Simulation summary

Task: estimate the HSE06 result for CsAlH5As3O12 in Cc.
Answer: calculated band gap 5.76 eV

Task: estimate the HSE06 result for Si replacing N (SiN) in Al₅C₃N in #194 (remark: further charges may be stable).
Answer: transition level above valence band (+3/+2) 0.79 eV, transition level below conduction band (+3/+2) 1.53 eV, transition level above valence band (+2/+1) 0.83 eV, transition level below conduction band (+2/+1) 1.48 eV, transition level above valence band (+1/-1) 1.92 eV and transition level below conduction band (+1/-1) 0.39 eV